[r²SCAN] HfMn3Pd12 (P4/mmm): total magnetic moment = 0.00 μB per formula unit
[r²SCAN] YCu8 (Immm): total magnetic moment = 0.00 μB per formula unit
[HSE] Cu2NiSiS3Te (Cm) (remark: another spin order may be lower): total magnetic moment = 2.0 μB per formula unit
[r²SCAN] MnB3O6 (Ibam) (remark: another spin order may be lower): total magnetic moment = 4.0 μB per formula unit
[r²SCAN] IrCu2Ag (Fm-3m): total magnetic moment = 0.00 μB per formula unit
[r2SCAN+SOC] CrO2 (chromium(IV) oxide) (Pa-3): total magnetic moment = 2.00 μB per formula unit
[r²SCAN] cubic quadruple perovskite BiMn7O12: total magnetic moment = 28.0 μB per formula unit
[GGA-PBE] Ta7V2O9 (P2/m): total magnetic moment = 0.00 μB per formula unit